r2SCAN run on ordered Hf0.5Zr0.5C(10-14) slab (R-3m, rhombohedral) finished: E_ad (intact NH3, r2SCAN) = -0.84 eV